Calculated properties

When In4GaP5 [I-4] (-1.5% uniaxial strain along [100]) is calculated with HSE06, the lattice constant c is 5.849 angstrom, the theoretical density is 4.654 g/cm^3, the average nearest-neighbour interatomic distance is 2.459 angstrom, the shortest Ga–X distance (X in the first shell) is 2.378 angstrom, the longest Ga–neighbour distance in the first coordination sphere is 2.382 angstrom and the mean ε$_{trans}$ is 0.486 %.
When Ta$_{6}$Mo$_{5}$Sn [Immm] is calculated with r²SCAN, the DOS at the Fermi level is 0.58 per eV per atom.
When PtAlTaO$_{6}$ [P4$_{2}$nm] is calculated with r²SCAN, the electron Fröhlich coupling constant is 1.17, the conduction-band polaron binding energy is 89 meV, the m*$_{pol}$ (electron) is 0.71 m0, the Fröhlich α (holes) is 3.15 and the binding energy E$_{pol}$ of a hole polaron is 247 meV.
When trinickel phosphide [Pnma] is calculated with r²SCAN, the G-modulus is 68.6 GPa, the Young's modulus is 186 GPa, the Poisson coefficient is 0.36, the theoretical density is 7.93 g/cm^3, the bulk modulus of elasticity is 215 GPa and the universal anisotropy is 0.44. Experiment gives Ni3P (I-4) a density of 7.9 g/cm³ (pycnometry). Experiment gives Ni3P (schreibersite, I-4) a bulk modulus of 195 GPa (298 K, isothermal, third-order Birch-Murnaghan fit, powder and single-crystal data, synchrotron XRD compression).
We ran HSE06 on GeSi$_{5}$ [C222] ((001) plane strained biaxially by +3%, remaining dimensions unchanged) and found that its average nearest-neighbour interatomic distance is 2.408 angstrom, its shortest Ge–X distance (X in the first shell) is 2.439 angstrom and its longest Ge–neighbour distance in the first coordination sphere is 2.441 angstrom.
When antimony(III) bromide [P$\bar{1}$] is calculated with r2SCAN+D3(BJ), the frequency of the lowest Γ-point optical mode (negative values denote imaginary frequencies) is 39.66 cm-1.
We ran r²SCAN on Y2GaSi [P21/m] and found that its ⟨q$_{Bader}$⟩(Y) is 1.54 e, its ⟨q$_{Bader}$⟩(Ga) is -1.37 e and its ⟨q$_{Bader}$⟩(Si) is -1.72 e.
We ran r²SCAN on actinium(III) fluoride(10$\bar{1}$0) [P6$_{3}$/mmc] and found that its E$_{vac}$ − E$_{VBM}$ is 8.16 eV.
When ScPtAl [Pnma] is calculated with r²SCAN, the V$_{zz}$ at the Sc nucleus is 2.05 ×10²¹ V/m², the η$_{Q}$(Sc) is 0.05, the magnitude of the Sc quadrupole coupling constant is 10.9 MHz, the max. NQR freq. (Sc) is 2.34 MHz, the V$_{zz}$ at the Al nucleus is 1.43 ×10²¹ V/m² and the η$_{Q}$(Al) is 0.83.
We ran r2SCAN+rVV10 with HSE06 band edges on Al$_{\mathrm{Se}}$ in MgAl$_{2}$Se$_{4}$ [R$\bar{3}$m] (Wyckoff position 6c at (0, 0, 0.12)) (remark: further charges may be stable) and found that its ZPL position for electron capture by a center of charge +2 is 1.13 eV, its reorganization energy for electron capture by the q = +2 defect is 0.57 eV, its average phonon energy ⟨ħω⟩ for electron trapping at a defect of charge +2 is 27 meV, its classical barrier for electron capture by multiphonon emission at a center of charge +2 is 0.14 eV, its luminescence peak if a centre of charge +2 captures an electron radiatively is 0.57 eV and its 300 K emission peak width (FWHM) for capture of a CBM electron by the +2 charge state is 0.42 eV.
We ran r²SCAN on SrAu$_{5}$Al$_{3}$ [Cmcm] and found that its real part of the dielectric function at 633 nm is -13 and its ε″(633 nm) is 20.
When Cu$_{3}$AsS$_{3}$ [C2/c] is calculated with HSE06, the computed direct band gap is 2.11 eV and the computed fundamental gap including spin–orbit effects is 1.80 eV. When Cu3AsS3 (I-43m) is measured, the band gap is 1.0 eV (approximate). When Cu3AsS3 (phase not stated) is measured, the band gap is 1.0 eV.
When V$_{\mathrm{Zr}}$ in Zr$_{2}$Pt$_{2}$GaBi [I$\bar{4}$2d] (at the defect's most favorable μ limit) is calculated with r2SCAN with HSE06 band edges, the formation energy with the Fermi level at midgap is 3.00 eV.
When Bi vacancy in Y3Au3Bi4 [I-43d] is calculated with r2SCAN+rVV10 with HSE06 band edges, the ZPL position for hole capture by a center of charge 0 is 0.48 eV, the relaxation energy E$_{rel}$ (hole capture, initial charge 0) is 0.06 eV, the luminescence peak if a centre of charge 0 captures a hole radiatively is 0.42 eV and the emission FWHM at 300 K for hole capture in charge state 0 is 0.13 eV.
We ran HSE06 on Bi$_{3}$AsS$_{6}$ [P2$_{1}$/m] and found that its computed direct band gap is 1.18 eV, its computed fundamental gap including spin–orbit effects is 0.96 eV and its computed minimum direct band gap with spin-orbit coupling is 1.04 eV.
We ran vdW-DF2 on Li$_{4}$Zn$_{4}$AsP$_{3}$ [Cm] and found that its enthalpy of formation is -0.54 eV/atom.
We ran r²SCAN on Rh2CuZn6 [C2/m] and found that its DOS at the Fermi level is 0.32 per eV per atom.
When MgIr$_{2}$In(110) [Fm$\bar{3}$m] (thickness t = 6.7 Å) is calculated with optB88-vdW, the electronic density of states near the Fermi level (within about 0.2 eV) is 0.693 states/eV per atom.
When CaLaSn$_{4}$ [Cmcm] is calculated with r²SCAN, the reflectance at a wavelength of 450 nm is 61 %, the reflectance at a wavelength of 550 nm is 63 %, the reflectance at a wavelength of 633 nm is 63 % and the reflectance at a wavelength of 650 nm is 63 %.
When BaRuF$_{5}$ [P2$_{1}$2$_{1}$2$_{1}$] (gap: HSE06, wavelength: 589, thickness: 500) is calculated with an independent-particle absorption spectrum (r2SCAN, shifted to HSE06's gap), the computed offset of the absorption edge above E$_{g}$ is 0.09 eV, the n(589 nm) is 1.78 and the birefringence Δn at 589 nm is 0.112.
We ran r²SCAN on Bi$_{6}$SeO$_{12}$ [R$\bar{3}$] and found that its F$_{vib}$ including zero-point energy at 50 K is 51 meV atom⁻¹, its F$_{vib}$ including zero-point energy at 100 K is 48 meV atom⁻¹, its F$_{vib}$ including zero-point energy at 200 K is 33 meV atom⁻¹, its F$_{vib}$ including zero-point energy at 298 K is 9 meV atom⁻¹, its F$_{vib}$ including zero-point energy at 600 K is -101 meV atom⁻¹ and its F$_{vib}$ including zero-point energy at 1000 K is -305 meV atom⁻¹.
When dibismuth triselenide [C2/m] (at a pressure of 3 GPa) is calculated with HSE06+D3, the computed VBM–CBM gap is 0.60 eV. In experiments on Bi2Se3 (phase not stated) at ambient pressure, the band gap is 0.3 eV (bulk, approximate).
When Rb$_{3}$Sc$_{3}$PaTe$_{8}$ [R$\bar{3}$m] is calculated with r2SCAN+rVV10, the ΔE$_{hull}$ is 2 meV atom⁻¹, the E$_{coh}$ per atom is 4.19 eV/atom, the theoretical density is 5.03 g/cm^3 and the energy of formation including the spin-orbit interaction is -1.383 eV/atom.
When H$_{\mathrm{i}}$ in 3R-CuRhO$_{2}$ is calculated with HSE06 (remark: further charges may be stable), the (0/+) thermodynamic transition level above the valence band edge is 0.64 eV and the donor ionization energy (0/+) is 1.61 eV.